Within HSE06, tetragonal InO [I4/mmm] is found to have a computed smallest direct band-gap energy E_g,dir of 1.64 eV.

Within r2SCAN+rVV10, cubic Cs2HgCdCl6 [Fm-3m] is found to have a computed smallest direct band-gap energy E_g,dir of 1.06 eV and a computed E_gap with SO coupling of 1.03 eV.

Within HSE06, trigonal Ba6N3Br2Cl [P-3m1] is found to have a computed smallest direct band-gap energy E_g,dir of 1.91 eV and a computed E_gap with SO coupling of 1.90 eV.

Within HSE06, cubic Cu6CrO8 [Pm-3] is found to have a computed smallest direct band-gap energy E_g,dir of 2.51 eV.